Calculated properties

DFT (PBEsol) run on Heusler Co2MnSi, point defect Na_Si, 1-in-8 replacement finished: energy of substitution = 4.66 eV
PET-OMat-S (machine-learned potential) run on Ti3Ge in I4/mmm, point defect Si_Ge, 1-in-9 replacement finished: energy of substitution = -0.17 eV
DFT (r2SCAN) run on Mg2Cu3P in P63/mmc, Cd substituting for Mg, 1 in 12 finished: energy of substitution = 0.66 eV
DFT (r2SCAN) run on fluorite-type CoSi2 in Fm-3m, point defect Pt_Si, 1-in-16 replacement finished: energy of substitution = 0.92 eV
DFT (PBEsol) run on AlRh5Sc2B2 in P4/mbm, point defect C_B, 1-in-8 replacement finished: energy of substitution = 1.95 eV
DFT (r2SCAN) run on Rh2CaSrGe2 in P4mm, point defect Cd_Ca, 1-in-4 replacement finished: energy of substitution = 1.14 eV
hybrid DFT (HSE06) run on Pd7ScSr2P3 in I-4m2, point defect Y_Sr, 1-in-4 replacement finished: energy of substitution = -1.13 eV
DFT (r2SCAN) run on Y2LaMg9 in R-3m, point defect Ba_La, 1-in-4 replacement finished: energy of substitution = 0.20 eV
DFT (r2SCAN) run on Pd2CaSb in Pnma, point defect Zr_Ca, 1-in-8 replacement finished: energy of substitution = 0.90 eV
DFT (r2SCAN) run on TiAlScO5 in Cmc21, point defect S_O (site 4 of 5), 1-in-30 replacement finished: energy of substitution = 3.77 eV
hybrid DFT (HSE06) run on wurtzite-stannite SnHgAg2Se4, point defect Mo_Ag, 1-in-8 replacement (remark: doubtful: it includes the strain energy of another functional's geometry) finished: energy of substitution = 2.23 eV
DFT (r2SCAN) run on B2 RuV, point defect Ag_V, 1-in-16 replacement finished: energy of substitution = 0.83 eV
SG4 run on Nb3S4 in P63/m, Sn substituting for Nb, 1 in 12 (remark: doubtful: it includes the strain energy of another functional's geometry) finished: energy of substitution = 3.67 eV
r2SCAN+rVV10 run on MgCdSe2 in P-4m2, P substituting for Se, 1 in 16 (remark: doubtful: it includes the strain energy of another functional's geometry) finished: energy of substitution = 2.85 eV
PET-MAD-S 1.6 (machine-learned potential) run on Al3Ni2Pt in P4/mmm, point defect Ga_Al (14-fold site), 1-in-12 replacement finished: energy of substitution = 0.60 eV
BEEF-vdW run on V2Nb3C2N3 in P3m1, point defect Ta_Nb (site 1 of 3), 1-in-12 replacement (remark: doubtful: it includes the strain energy of another functional's geometry) finished: energy of substitution = -0.01 eV